| Formula | Space group | Method | Result |
|---|---|---|---|
| CeCo₂Si₂ | No. 139 | SevenNet-0 (machine-learned potential) | cell volume V (Z = 2) 152.1 Å³ |
| ThCo₂ | No. 191 | r2SCAN+rVV10 | cell volume (3 atoms) 55.47 Å³ |
| Li₂HgGeO₄ | No. 121 | r2SCAN+rVV10 | conventional cell volume 185.0 Å³; number of formula units Z 2 |
| Zn₃As₂ | No. 224 | PBEsol | cell volume V 199.1 Å³; number of atoms in the cell 10 |
| Ag3NbTe3S | R3m | LDA | unit cell volume (hexagonal axes) 671.9 Å³; number of formula units Z 3 |
| Ca3S2Se | P-3m1 | PET-OMat-S (machine-learned potential) | volume of the unit cell 146.4 Å³; number of formula units Z 1 |
| BaTiO3 | P63/mmc | SevenNet-l3i5 (machine-learned potential) | unit cell volume (Z = 4) 280.8 Å³ |
| Sc6Zr2WC8 | R-3 | r²SCAN | volume of the unit cell (hexagonal axes) 680.9 Å³; number of formula units Z 3 |
| Ca2PN3 | Cmce | r²SCAN | unit cell volume (Z = 8) 601.2 Å³; volume per atom 12.53 Å³ |
| U₂ReIr | No. 25 | r²SCAN | unit cell volume 73.28 Å³; number of formula units Z 1 |
| NbFeGa5 | P4/mmm | SOGGA | unit cell volume (Z = 1) 104.1 Å³ |
| YBiAl2O6 | P-3m1 | MACE-MPA-0 (machine-learned potential) | volume of the unit cell 126.0 Å³; number of atoms in the cell 10 |
| AlPS₂Se₂ | No. 1 | PBEsol | volume of the unit cell 142.6 Å³; number of atoms in the cell 6 |
| Ge₃Si₁₁ | No. 44 | GFN1-xTB (tight binding) | cell volume (28 atoms) 628.6 Å³ |
| Sr2Ni3 | P-3m1 | r²SCAN | unit cell volume 124.8 Å³; number of atoms in the cell 5 |
| Al₃BN₂P₂ | No. 115 | optB88-vdW | cell volume V 106.6 Å³; number of formula units Z 1; volume per atom 13.33 Å³ |
| Sr3SSe2 | P-3m1 | BEEF-vdW | cell volume V 183.8 Å³; number of atoms in the cell 6; volume per atom 30.63 Å³ |
| NbW₃ | No. 225 | PBEsol | unit-cell volume 256.7 Å³; number of atoms in the cell 16 |
| Hg2SnSTeSe | Cmcm | PBEsol | cell volume V (24 atoms) 589.7 Å³ |
| ordered Ge₀.₇₅Sn₀.₂₅O₂ | No. 10 | PBEsol | volume of the conventional unit cell (12 atoms) 121.4 Å³ |
| MgZnTe2 | I-42d | PET-MAD-S 1.6+D3(BJ) (machine-learned potential) | unit-cell volume 486.7 Å³; number of atoms in the cell 16 |
| ordered Hf₀.₅Zr₀.₅O₂ | No. 115 | MACE-MPA-0 (machine-learned potential) | unit cell volume 69.21 Å³; number of atoms in the cell 6 |
| MgTi₄C₃N₂ | No. 166 | r²SCAN | unit cell volume (hexagonal axes, 30 atoms) 300.0 Å³; volume per atom 10.00 Å³ |
| KRb₃BeP₂ | No. 160 | PBEsol | volume of the unit cell (hexagonal axes, 21 atoms) 714.6 Å³ |
| Sn₁₄SiC | No. 121 | r²SCAN | volume of the unit cell 1003 Å³; number of formula units Z 2 |
| Sc₂In₂Al₃GaO₁₂ | No. 146 | SevenNet-0 (machine-learned potential) | cell volume V (hexagonal axes) 634.1 Å³; number of formula units Z 3 |
| fluorite-type SrCl2 | Fm-3m | r²SCAN | unit cell volume (Z = 4) 342.0 Å³ |
| NdTmS₃ | No. 63 | r²SCAN | cell volume V (Z = 4) 465.6 Å³; volume per atom 23.28 Å³ |
| AgSn₄ | No. 187 | PBEsol | conventional cell volume (Z = 2) 243.4 Å³; volume per atom 24.34 Å³ |
| HfCr₂SiC₄ | No. 156 | vdW-DF3-opt1 | conventional cell volume (Z = 1) 91.67 Å³ |
| SnSiO3 | R32 | SevenNet-0 (machine-learned potential) | unit-cell volume (hexagonal axes) 331.3 Å³; number of formula units Z 6 |
| YNi2Si2 | P4/nmm | PBEsol | cell volume 144.3 Å³; number of atoms in the cell 10 |